DFT results

With r2SCAN, we obtain for Ba3Ag2Sn9 [Immm] a volume-normalized absorption cross section of a small nanosphere in water (400–700 nm) of 14 μm²/μm³ and a volume-normalized absorption cross section of a small nanosphere in water (700–1350 nm) of 3.8 μm²/μm³. Calculations on Ni₂AuGa₂ [No. 127] with r2SCAN yield a volume-normalized absorption cross section of a small nanosphere in water (400–700 nm) of 14 μm²/μm³ and a volume-normalized absorption cross section of a small nanosphere in water (700–1350 nm) of 7.3 μm²/μm³. With r2SCAN, we obtain for ordered CaNi₂As₀.₅P₁.₅ [No. 115] a volume-normalized absorption cross section of a small nanosphere in water (400–700 nm) of 26 μm²/μm³ and a volume-normalized absorption cross section of a small nanosphere in water (700–1350 nm) of 6.5 μm²/μm³. Calculations on Pd₅ZnAl₄ [No. 123] with r2SCAN yield a volume-normalized absorption cross section of a small nanosphere in water (400–700 nm) of 37 μm²/μm³ and a volume-normalized absorption cross section of a small nanosphere in water (700–1350 nm) of 1.3 μm²/μm³. With r2SCAN, we obtain for VMoGaC [No. 186] a volume-normalized absorption cross section of a small nanosphere in water (400–700 nm) of 10 μm²/μm³ and a volume-normalized absorption cross section of a small nanosphere in water (700–1350 nm) of 6.0 μm²/μm³. With r2SCAN, we obtain for ScZrCS [P63mc] a volume-normalized absorption cross section of a small nanosphere in water (400–700 nm) of 13 μm²/μm³ and a volume-normalized absorption cross section of a small nanosphere in water (700–1350 nm) of 10 μm²/μm³. With r2SCAN, we obtain for Y₃Pd₃Zn₈ [No. 71] a volume-normalized absorption cross section of a small nanosphere in water (400–700 nm) of 22 μm²/μm³ and a volume-normalized absorption cross section of a small nanosphere in water (700–1350 nm) of 4.1 μm²/μm³. With r2SCAN, we obtain for MgNi₅As₃ [No. 63] a volume-normalized absorption cross section of a small nanosphere in water (400–700 nm) of 22 μm²/μm³ and a volume-normalized absorption cross section of a small nanosphere in water (700–1350 nm) of 5.3 μm²/μm³.